First-principles data

DFT-r2SCAN predicts that triclinic Li<sub>6</sub>O<sub>6</sub>Tc in P-1 has a unit cell volume of 124.2 Å³ and a number of formula units Z of 1.
DFT-r2SCAN gives trigonal Ga<sub>2</sub>NP in P3m1 a unit-cell volume (Z = 1) of 62.53 Å³ and a volume per atom of 15.63 Å³.